Calculated properties

Q: What does r2SCAN+rVV10 give for Rb$_2$K$_2$SI$_2$ (I4/mmm, No. 139)?
A: The conduction-band effective mass is 0.40 mₑ.

Task: estimate the r2SCAN+D3(BJ)-ATM result for C$_7$H$_6$ClN$_3$O$_4$S$_2$ (P1, No. 1) (+1.5% biaxial strain in the (001) plane, other dimensions held) (remark: doubtful).
Answer: conduction-band effective mass 5.71 mₑ

Task: estimate the vdW-DF3-opt1 result for BeHg$_3$S$_4$ (beryllium mercury sulfide) (P$\bar{4}$3m, No. 215) (remark: doubtful: the gap is so narrow that the bands may be inverted).
Answer: conduction-band effective mass 0.07 mₑ

Task: estimate the r2SCAN+D3(BJ) result for Na$_2$AsPS$_4$ (P1, No. 1).
Answer: conduction-band effective mass 0.71 mₑ

Q: What does r2SCAN+U give for Fe2AlO4 (P4122)?
A: The conduction-band effective mass is 9.40 mₑ.

Task: estimate the r2SCAN+rVV10 result for Cs$_2$Rb$_3$AuP$_2$ (cesium rubidium gold phosphide) (P6$_3$/mmc, No. 194).
Answer: conduction-band effective mass 0.37 mₑ

Task: estimate the optB88-vdW result for CsAgBr$_2$ (cesium silver bromide) (P4/nmm, No. 129).
Answer: conduction-band effective mass 0.27 mₑ

Task: estimate the HSE06 with spin–orbit coupling result for Cu2ZnSnSe3S (Cm).
Answer: conduction-band effective mass 0.12 mₑ

Q: What does DFT-PBEsol give for Y$_2$MnS$_4$ (yttrium manganese sulfide) (Fd$\bar{3}$m, No. 227) (+3% uniaxial strain along [001])?
A: The conduction-band effective mass is 0.23 mₑ.

Q: What does r2SCAN+rVV10 give for Sr$_2$YGaTe$_5$ (strontium yttrium gallium telluride) (Cmc2$_1$, No. 36)?
A: The conduction-band effective mass is 0.26 mₑ.

Q: What does TM give for Sc$_4$YAlN$_6$ (scandium yttrium aluminum nitride) (Amm2, No. 38) (remark: doubtful: the gap is so narrow that the bands may be inverted)?
A: The conduction-band effective mass is 0.21 mₑ.

Task: estimate the DFT-r2SCAN result for Mg$_4$Sb$_2$O$_9$ (P$\bar{3}$c1, No. 165).
Answer: conduction-band effective mass 0.39 mₑ

Task: estimate the r2SCAN+rVV10 result for C$_{24}$H$_{22}$I$_6$S$_6$ (P$\bar{1}$, No. 2).
Answer: conduction-band effective mass 7.40 mₑ

Q: What does DFT-r2SCAN give for Sr$_2$Ca$_2$SiGe (Imma, No. 74)?
A: The conduction-band effective mass is 0.38 mₑ.

Q: What does r2SCAN+rVV10 give for Sr$_2$BiInTe$_5$ (strontium bismuth indium telluride) (Cmc2$_1$, No. 36)?
A: The conduction-band effective mass is 0.22 mₑ.

Q: What does DFT-PBEsol give for In$_6$AlP$_7$ (indium aluminum phosphide) (I$\bar{4}$m2, No. 119)?
A: The conduction-band effective mass is 0.07 mₑ.

Q: What does DFT-r2SCAN give for AgCsF6Te (P1)?
A: The conduction-band effective mass is 1.60 mₑ.

Q: What does DFT-HSE06 give for Mg$_3$PCl$_3$ (Pm, No. 6)?
A: The conduction-band effective mass is 0.34 mₑ.

Task: estimate the GFN1-xTB (tight binding) result for GeSi13 (Cm) (+1.6% uniaxial strain along [010], other dimensions held).
Answer: conduction-band effective mass 0.34 mₑ

Task: estimate the GFN1-xTB (tight binding) result for InB$_3$N$_4$ (P$\bar{4}$m2, No. 115) (remark: doubtful).
Answer: conduction-band effective mass 0.46 mₑ

Task: estimate the r2SCAN+rVV10 result for PbLu$_2$Te$_4$ (lead lutetium telluride) (P2/m, No. 10).
Answer: conduction-band effective mass 0.44 mₑ

Q: What does DFT-PBEsol give for Na$_2$Li$_2$Ca$_4$SbAsP$_2$ (Pm, No. 6)?
A: The conduction-band effective mass is 0.43 mₑ.

Task: estimate the DFT-r2SCAN result for TlHg3F7 (C2/m).
Answer: conduction-band effective mass 2.00 mₑ

Q: What does r2SCAN+rVV10 give for C$_{20}$H$_{12}$CuN$_2$O$_4$ (C2/c, No. 15)?
A: The conduction-band effective mass is 13.00 mₑ.

Q: What does r2SCAN+rVV10 give for C6H10O6 (C2)?
A: The conduction-band effective mass is 16.00 mₑ.

Task: estimate the DFT-r2SCAN result for intermetallic Zr$_2$CoRhBi$_2$ (Pm, No. 6).
Answer: conduction-band effective mass 1.60 mₑ

Q: What does rVV10 give for C$_6$Cl$_2$N$_4$S$_2$ (P2$_1$/c, No. 14) (at 4 GPa)?
A: The conduction-band effective mass is 1.31 mₑ.

Q: What does r2SCAN+rVV10 give for Ba$_3$SrCl$_8$ (barium strontium chloride) (I4/mmm, No. 139)?
A: The conduction-band effective mass is 0.85 mₑ.

Task: estimate the r2SCAN+rVV10 result for C$_9$H$_6$CrO$_3$ (P2$_1$/m, No. 11).
Answer: conduction-band effective mass 3.10 mₑ

Task: estimate the r2SCAN+rVV10 result for K6GeBr8 (R-3).
Answer: conduction-band effective mass 2.60 mₑ

Q: What does DFT-r2SCAN give for CaAl$_2$SnO$_6$ (calcium aluminum tin oxide) (R3, No. 146)?
A: The conduction-band effective mass is 0.41 mₑ.

Task: estimate the DFT-r2SCAN result for KNaCmTaO$_5$ (P4/nmm, No. 129).
Answer: conduction-band effective mass 1.10 mₑ